Calculated properties

According to DFT-HSE06, rhombohedral ZnGeTe2 [#160] has a unit cell volume (hexagonal axes) of 376.1 Å³ and a number of formula units Z of 3. At the DFT-HSE06 level, tetragonal Sb [#139] shows a unit cell volume (2 atoms) of 54.20 Å³. According to DFT-r2SCAN, rhombohedral YScSe2 [#166] has a unit cell volume (hexagonal axes) of 265.3 Å³, a number of atoms in the cell of 12 and a volume per atom of 22.11 Å³. At the DFT-PBE level, trigonal AgCuSb2 [#164] shows a unit cell volume of 90.29 Å³ and a number of formula units Z of 1. At the DFT-PBE level, tetragonal GeSi5 [#119] shows a unit cell volume (12 atoms) of 252.2 Å³ and a volume per atom of 21.02 Å³. According to DFT-PBEsol, tetragonal Hf4RhAu [#123] has a unit cell volume of 114.2 Å³, a number of atoms in the cell of 6 and a volume per atom of 19.04 Å³. According to DFT-PBEsol, tetragonal SrHg2In2 [#139] has a unit cell volume (Z = 2) of 264.7 Å³. At the DFT-PBEsol level, Ag3VS4 [P-43m] shows a unit cell volume of 201.5 Å³ and a number of formula units Z of 1. At the PET-OMAD-S (machine-learned potential) level, monoclinic LuScSi2O7 [#5] shows a unit cell volume (22 atoms) of 264.7 Å³. At the DFT-r2SCAN level, Cu8Sn3VSe4S8 [Cm] shows a unit cell volume of 985.0 Å³ and a number of formula units Z of 2. According to DFT-PBE, orthorhombic Au2PbPSb [#38] has a unit cell volume (Z = 4) of 532.6 Å³ and a volume per atom of 26.63 Å³. At the r²SCAN+rVV10 level, NaCa2ScO4 [Cmmm] shows a unit cell volume of 202.6 Å³ and a number of formula units Z of 2. According to DFT-PBE, TaTiO4 [Cmmm] has a unit cell volume (Z = 2) of 137.5 Å³ and a volume per atom of 11.46 Å³. According to r²SCAN+D3(BJ)-ATM, rhombohedral TaWMoN3 [#146] has a unit cell volume (hexagonal axes, 18 atoms) of 185.3 Å³. At the DFT-PBEsol level, Ti3GeO8 [Pmmm] shows a unit cell volume of 121.5 Å³ and a number of formula units Z of 1. At the PET-OMat-S (machine-learned potential) level, tetragonal Ir [#139] shows a unit cell volume (2 atoms) of 29.95 Å³.